Calculated properties

| Formula | Space group | System | Method | Remark | Result |
|---|---|---|---|---|---|
| Sr3AuGa | C2/m | - | DFT-r2SCAN | - | magnetisation μ_0M 0.021 T; Fermi-level spin polarization 11 % |
| (100)-oriented Mg4Rh7P6 surface | Im-3m | P termination above Mg4Rh2 | DFT-r2SCAN | - | E_vac − E_F 4.01 eV |
| a-ZrO2 with a crystalline NbZrN2 metal gate, interfacial oxygen 7 nm⁻² | - | - | r2SCAN with HSE06 band edges | a learned potential made the glass; doubtful | p-SBH 3.238 eV |
| MnFe2Rh3 | P4/mmm | - | DFT-r2SCAN | - | imaginary part of the dielectric constant due to interband transitions at 3 eV 21; imaginary part of the dielectric constant due to interband transitions at 5 eV 7.5 |
| In5As3Se3 | Pmm2 | hole carriers | r2SCAN with spin–orbit coupling | The undoped crystal's own electrons and holes change the coefficient by 10 μV/K or more up to 10¹⁹ per cm³ at 600 K and up to 10¹⁹ at 900 K, and the second set's often at heavier doping and lower temperature too. Those values, of which some even have their sign reversed, hang on the gap, and on giving electrons and holes the same relaxation time. r2SCAN usually makes a gap too narrow. HSE06 gives these bands a gap of 0.85 eV | thermoelectric power (TEP) at 300 K with doping of 1e+18 per cubic centimetre 540 μV/K; thermoelectric power (TEP) at 300 K with doping of 1e+19 per cubic centimetre 342 μV/K; thermoelectric power (TEP) at 300 K with doping of 1e+20 per cubic centimetre 150 μV/K; thermoelectric power (TEP) at 300 K with doping of 1e+21 per cubic centimetre 33 μV/K |
| Cs2AsOF5 | I4mm | - | DFT-PBEsol | - | lowest q = 0 optical phonon frequency ν_opt (minus sign if imaginary) 55.26 cm^-1; average high-frequency dielectric constant 2.209; polarization-averaged long-wavelength refractive index 1.486; birefringence (n_e − n_o) 0.006 |
| Mo3VTe8 | Pmm2 | - | rVV10 | - | DOS within ~0.4 eV of E_F 0.393 states/eV per atom; spin polarization ratio near the Fermi energy -12.11 %; Voigt–Reuss–Hill shear modulus 23.21 GPa; Young's modulus E in the Hill approximation 57.91 GPa; largest on-site spin moment 0.695 Bohr magnetons; Voigt-Reuss-Hill Poisson ratio ν_VRH 0.247 |
| Si0.56Al0.29B0.15OxNy glass (N/(N+O) = 0.5) | - | - | r2SCAN+rVV10 | a learned potential made the glass | density 2.801 g/cm3; E-modulus 158.870 GPa; average cation coordination number 3.932; avg. bond length 1.712 Å; energy of formation ΔE_f -1.964 eV per atom |
| NaBiCoF6 | P-31c | - | r2SCAN+U | - | absolute value of eQV_zz/h at the bismuth nucleus 16.7 MHz; Bi NQR frequency ν_NQR (highest line) 2.78 MHz; electric field gradient (EFG) V_zz at cobalt nuclei 9.86 ×10²¹ V/m²; (V_xx − V_yy)/V_zz at the Co site 0.00; absolute value of eQV_zz/h at the cobalt nucleus 100 MHz; Co NQR frequency ν_NQR (highest line) 21.5 MHz |
| Hg4TeS3 | Pmn21 | - | HSE06+D3 | - | cell volume per atom 26.9 Å^3/atom |
| BiFePtO6 | P-31c | - | DFT-HSE06 | - | calculated VBM–CBM gap 0.37 eV |
| Rh5Ir | C2/m | - | DFT-r2SCAN | - | average Rh Bader charge 0.03 e; average Ir Bader charge -0.15 e |
| Rb2PrCl5 | Pnma | - | r2SCAN+rVV10 | - | average on-site force constant of Rb 36 N/m; average on-site force constant of Pr 150 N/m; average on-site force constant of Cl 55 N/m |
| Na2Nb4O11 | R-3c | - | DFT-r2SCAN | - | average Na Bader charge 0.91 e; average Nb Bader charge 2.92 e; average O Bader charge -1.23 e |
| full-Heusler LuPd2Sn | - | - | DFT-r2SCAN | - | imaginary part of the dielectric constant due to interband transitions at 3 eV 5.8; imaginary part of the dielectric constant due to interband transitions at 5 eV 8.8 |
| CuAlGeSe4 | I-4 | hole carriers | HSE06 with spin–orbit coupling | - | thermoelectric power (TEP) at 900 K with doping of 1e+18 per cubic centimetre 756 μV/K; thermoelectric power (TEP) at 900 K with doping of 1e+19 per cubic centimetre 558 μV/K; thermoelectric power (TEP) at 900 K with doping of 1e+20 per cubic centimetre 362 μV/K; thermoelectric power (TEP) at 900 K with doping of 1e+21 per cubic centimetre 182 μV/K |
| C6H2CdN2O4 | P21/c | - | DFT-HSE06 | - | calculated VBM–CBM gap 4.17 eV |
| Li6AlTa24Se49 | Cm | - | r2SCAN+D4 | - | energy per unit area required to peel a layer from the bulk 5.2 meV/Å²; exfoliation energy per unit area without the van der Waals term 1.4 meV/Å² |
| (20-1)-oriented NiV4S8 surface | C2/m | Ni termination above S, 2 S, S and V | DFT-r2SCAN | - | E_vac − E_F 4.45 eV |
| Rb3PuCl6 | P21/c | - | r2SCAN+rVV10 | - | shortest Pu–Cl bond length 2.71 Å; shortest Rb–Cl bond length 3.18 Å |
| Ta2V0.25Ni0.75O6 | P42/mnm | configurationally random alloy | r2SCAN+U | - | mean nearest-neighbour V–O distance 2.11 Å; mean nearest-neighbour Ni–O distance 2.09 Å |
| Ni5GaSi | P4/mmm | - | DFT-r2SCAN | - | shortest Ni–Si bond length 2.26 Å; shortest Ni–Ga bond length 2.50 Å; distance between nearest nickel atoms 2.50 Å |
| ZrGe2O6 | P-31m | - | DFT-r2SCAN | - | depth of the hole polaron level 1.99 eV; self-trapping energy E_ST of a hole 0.737 eV |
| SrCaTi2O6 | Pmc21 | titanium monovacancy | r2SCAN with HSE06 band edges | - | (2+/1+) CTL above the VBM 1.26 eV; (2+/1+) CTL below the CBM 2.62 eV; (1+/0) CTL above the VBM 1.26 eV; (1+/0) CTL below the CBM 2.62 eV; (0/4-) CTL above the VBM 1.43 eV; (0/4-) CTL below the CBM 2.44 eV |
| NiTi3Sn2(PO4)6 | R3 | - | DFT-HSE06 | - | electronic dielectric constant 3.46; refractive index 1.86; birefringence Δn 0.033; below-bandgap Fresnel reflectance 0.090; electronic polarizability volume 50.2 Å³ per formula unit |
| C5H9N2NaO6 | P-1 | - | r2SCAN+rVV10 shifted to the HSE06 gap | - | photon energy at which the direct absorption coefficient reaches 10 μm⁻¹ 3.24 eV; direct optical absorption coefficient α at λ = 589 nm 0.00 per μm; η_max of an ideal 0.5 μm thick solar cell (direct transitions only) 3.6 % |
| Ni(001) on LaPO4(001) (monazite structure) | - | - | r2SCAN+rVV10 with HSE06 band edges | - | n-SBH 3.25 eV |
| Fm-3m NaI(100)/C2/m SrBi2O4(100) interface | - | - | r2SCAN+rVV10 with HSE06 band edges | - | VBO (NaI − SrBi2O4) -0.100 eV; CBO (NaI − SrBi2O4) 0.835 eV |
| Ba2GeAs2 | P21/c | - | r2SCAN+rVV10 | - | lattice thermal conductivity along the a axis at 300 K from the Boltzmann transport equation with r2SCAN 1.68 W/(m·K); r2SCAN lattice thermal conductivity κ_L in the b direction at 300 K from the phonon Boltzmann equation 1.79 W/(m·K); phonon thermal conductivity along the c axis at 300 K from r2SCAN Boltzmann transport calculations 1.78 W/(m·K); phonon MFP at 50% of cumulative κ_L at 300 K from the Boltzmann transport equation with r2SCAN 29.8 nm; direction-averaged phonon thermal conductivity of the isotopically pure crystal at 300 K from the Boltzmann transport equation with r2SCAN 1.78 W/(m·K); four-phonon scattering rate of heat-carrying phonons normalized to their total rate at 300 K (Boltzmann equation, r2SCAN functional) 5.2 % |
| TbRh3B2 | P6/mmm | - | DFT-r2SCAN | - | K_0 227 GPa |
| IrPTe | Pbca | - | DFT-r2SCAN | - | u_rms(Ir) along a at 298 K 0.050 Å; rms vibrational amplitude of Ir in the b direction at 298 K 0.051 Å; 298 K rms displacement ⟨u_c²⟩^(1/2) of iridium atoms 0.053 Å; u_rms(P) along a at 298 K 0.058 Å; rms vibrational amplitude of P in the b direction at 298 K 0.059 Å; 298 K rms displacement ⟨u_c²⟩^(1/2) of phosphorus atoms 0.061 Å |
| β-CoSn3 | - | - | DFT-r2SCAN | - | electric field gradient (EFG) V_zz at cobalt nuclei -0.24 ×10²¹ V/m²; (V_xx − V_yy)/V_zz at the Co site 0.09; absolute value of eQV_zz/h at the cobalt nucleus 2.43 MHz; Co NQR frequency ν_NQR (highest line) 0.521 MHz |